First-principles data

* KZn4As3 (P4/mmm, #123): GGA-PBEsol volume of the unit cell 169.0 Å³, number of atoms in the cell 8
* Sc4As3P (Pm-3m, #221): rev-vdW-DF2 unit cell volume 158.8 Å³, number of formula units Z 1
* ZrTa2C3 (C2/m, #12): PET-MAD-S 1.6 (machine-learned potential) conventional cell volume (12 atoms) 140.6 Å³, volume per atom 11.72 Å³
* CsCdBi (P4/nmm, #129): PET-MAD-S 1.6 (machine-learned potential) conventional cell volume 234.1 Å³, number of atoms in the cell 6
* CuAuI2 (P-42m, #111): r2SCAN+rVV10 volume of the unit cell (8 atoms) 240.2 Å³
* ZnHfMoO6 (Pnc2, #30): r²SCAN unit cell volume 409.3 Å³, number of formula units Z 4
* TiO2 (Pmmn): GGA-PBEsol unit-cell volume (6 atoms) 69.81 Å³
* Co5Al4Si2 (Immm): r²SCAN conventional cell volume (22 atoms) 256.1 Å³, volume per atom 11.64 Å³
* W4Ge3 (P21/m): r²SCAN unit-cell volume 1315 Å³, number of formula units Z 10
* Hf2SnSTe3Se2 (P1, #1): r2SCAN+D3(BJ) unit-cell volume (9 atoms) 265.4 Å³
* Rb3NaW2O8 (P-3m1, #164): r²SCAN unit cell volume 258.7 Å³, number of formula units Z 1
* TaNi3Al2 (P4/mmm): GGA-PBEsol unit-cell volume (6 atoms) 74.45 Å³, volume per atom 12.41 Å³
* HfNb (R-3m, #166): GGA-PBE cell volume V (hexagonal axes, Z = 3) 122.4 Å³, volume per atom 20.40 Å³
* CuBe2GaSe4 (I-4, #82): r²SCAN unit cell volume 309.1 Å³, number of formula units Z 2
* KLiIBr (P3m1, #156): r2SCAN+rVV10 cell volume 139.5 Å³, number of formula units Z 1
* Ir2NbAl (Fm-3m): r²SCAN cell volume V 244.8 Å³, number of atoms in the cell 16
* V2Pd (Cmmm, #65): GGA-PBEsol unit cell volume (Z = 4) 161.9 Å³
* Co5Pt (R-3m): r²SCAN cell volume V (hexagonal axes, 36 atoms) 418.3 Å³
* sinoite (Si2N2O): GGA-PBE unit-cell volume (Z = 4) 243.5 Å³
* MnAu2Ag6 (P-1): r²SCAN volume of the unit cell 154.6 Å³, number of formula units Z 1
* InGaBiF (P6_3mc, #186): vdW-DF-cx (remark: doubtful: it relaxed to a cell whose proportions differ from the given one's by over 8%) volume of the conventional unit cell (8 atoms) 218.1 Å³
* LuCuSSe (C2/m, #12): GGA-PBEsol unit-cell volume 325.6 Å³, number of formula units Z 4
* KLaCl4 (P4/mmm, #123): PET-MAD-S 1.6 (machine-learned potential) volume of the unit cell (6 atoms) 175.2 Å³, volume per atom 29.21 Å³
* Sn3Si (P-4m2, #115): r²SCAN unit-cell volume 124.3 Å³, number of formula units Z 1, volume per atom 31.08 Å³
* Y2NOCl (P3m1): GGA-PBEsol unit cell volume 85.91 Å³, number of atoms in the cell 5
* Li2Sb2Se3S (P1, #1): PET-OMat-S (machine-learned potential) cell volume V 192.5 Å³, number of atoms in the cell 8, volume per atom 24.06 Å³
* Ni(NO3)2 (P-1, #2): r2SCAN+U+rVV10 unit-cell volume (Z = 3) 284.3 Å³, volume per atom 10.53 Å³
* Fe3Pd (Immm, #71): EAM (force field) cell volume 98.34 Å³, number of atoms in the cell 8
* Ag2InBSe4 (I-4, #82): DFT-LDA volume of the conventional unit cell 357.3 Å³, number of atoms in the cell 16
* GaScAlN2P (Cm, #8): GGA-PBEsol cell volume 357.6 Å³, number of atoms in the cell 24
* Ru4GaGe3 (R3, #146): SevenNet-l3i5 (machine-learned potential) unit cell volume (hexagonal axes) 353.4 Å³, number of formula units Z 3
* PbZnS2 (P6_3mc, #186): r2SCAN+rVV10 cell volume 189.5 Å³, number of atoms in the cell 8